{"compound": "MgGa₂As₂", "space_group": "R3̄m", "method": "PBE", "volume of the unit cell (hexagonal axes) [Å³]": 329.8, "number of atoms in the cell": 15}
{"compound": "HfTi₂Sn", "space_group": "Pmmm", "method": "PBEsol", "volume of the unit cell (Z = 1) [Å³]": 74.81}